DFT results

MnFe7N2 (#123); RPBE (remark: another spin order may be lower); M_tot 21.06 μB per formula unit
cupric selenide (CuSe) (#216); r2SCAN; M_tot 0.00 μB per formula unit
La2Mn2I (#127); PBE; M_tot 5.55 μB per formula unit
PdCrSe3 (#10); r2SCAN+rVV10; M_tot 3.02 μB per formula unit
Co2PtNi3 (#156); PBEsol+SOC (remark: another spin order may be lower); M_tot 5.65 μB per formula unit
OsGaAl (#43); HSEsol; M_tot 0.00 μB per formula unit
ZnNiVO4 (#20); r2SCAN+U; M_tot 0.00 μB per formula unit
lead(II) metasilicate (PbSiO3) (#62); PBE; M_tot 0.00 μB per formula unit
osmium(IV) oxide (OsO2) (#12); PBEsol; M_tot 0.00 μB per formula unit
Fe2Co3Ni4 (#12); r2SCAN; M_tot 13.98 μB per formula unit
Tl2PdFeF7 (#74); PBE+U (remark: another spin order may be lower); M_tot 3.00 μB per formula unit
TiAu3 (R-3m); optB88-vdW (remark: another spin order may be lower); M_tot 1.87 μB per formula unit
ZrHI3 (#46); rev-vdW-DF2; M_tot 0.00 μB per formula unit
ThIrAs (P63/mmc); PBE; M_tot 0.00 μB per formula unit
MnGa4 (#229); SCAN; M_tot 0.00 μB per formula unit
Pd5Cu2 (#15); r2SCAN; M_tot 0.98 μB per formula unit
K2CaH2I2 (I4/mmm); optB86b-vdW; M_tot 0.00 μB per formula unit
Ba6NiMn (#163); PBEsol+SOC (remark: not the ground state); M_tot 3.30 μB per formula unit
ThIrC (#131); PBE; M_tot 0.00 μB per formula unit
NdOBiS2 (#129); MVS (remark: other calculations of this phase find no net moment); M_tot 3.0 μB per formula unit
Na2CrMoS4 (#156); r2SCANh; M_tot 0.00 μB per formula unit
CsUZrTe5 (#51); r2SCAN+rVV10; M_tot 0.00 μB per formula unit
MoMn4B2P (#140); r2SCAN; M_tot 9.65 μB per formula unit
CoNiSi2 (#25); LDA; M_tot 0.00 μB per formula unit
CoCu (#187); LDA; M_tot 1.42 μB per formula unit
pseudo-hollandite TlCr5Se8; B3LYP; M_tot 15.00 μB per formula unit
FePtNi4 (#10); HSE06 (remark: another spin order may be lower); M_tot 7.26 μB per formula unit
ScMg3Zn4 (P4/mmm); r2SCAN; M_tot 0.00 μB per formula unit
InSiPS2 (P2); r2SCAN+rVV10; M_tot 0.00 μB per formula unit
Ba2Cu2O3 (C2/m); r2SCAN; M_tot 0.00 μB per formula unit
Ce3CrN (#221); PBEsol (remark: another spin order may be lower); M_tot 2.05 μB per formula unit
BiSnNb2S4 (P21/c); r2SCAN+rVV10 (remark: the magnetic order is undecided); M_tot 0.33 μB per formula unit